DFT results

[r2SCAN] LaTiNO2 (I212121): volume = 12.3 Å³/atom
[r2SCAN] SrCa2RhO5 (Immm): volume = 13.3 Å³/atom
[r2SCAN+U+rVV10] VTl6Br8 (No. 225): volume = 37.0 Å³/atom
[AM05] ZrAl2BaO6 (No. 123): volume = 10.4 Å³/atom
[r2SCAN] Pt3LaAs (No. 129): volume = 19.3 Å³/atom
[r2SCAN] CrCuSr2O3S (No. 129): volume = 14.6 Å³/atom
[r2SCAN] Lu2O2Cl5 (No. 65): volume = 24.8 Å³/atom
[PBEsol] Al2NiAgTi2 (No. 187): volume = 14.8 Å³/atom